Computed values

the study of adsorption in HSE06 (starting from r2SCAN+rVV10's structures) predicts that the (010) surface of SrHg2Te3 (Cc) has a HSE06 ΔE_ads(S) of 0.26 eV.